{"formula": "Y3HfFe8", "sg": "R3m, No. 160", "xc": "DFT (r2SCAN)", "net moment [μB per atom]": 1.18}
{"formula": "Ta2WMo8", "sg": "C2/m", "xc": "rMS-RPBEl", "theoretical band gap [eV]": 0.00}
{"formula": "C12H26O2", "sg": "P21/c", "xc": "r2SCAN+rVV10", "field gradient Vzz (O) [×10²¹ V/m²]": -16.7, "field gradient's asymmetry (O)": 0.84, "quadrupole coupling size (O) [MHz]": 10.3, "highest NQR line (O) [MHz]": 2.81}
{"formula": "4H-SiC", "sg": "P63mc", "case": "Ba on Si's site, site 2a at 0 0 0", "xc": "r2SCAN with HSE06 band edges", "transition level above valence band (-1/-2) [eV]": 2.05, "transition level below conduction band (-1/-2) [eV]": 1.10}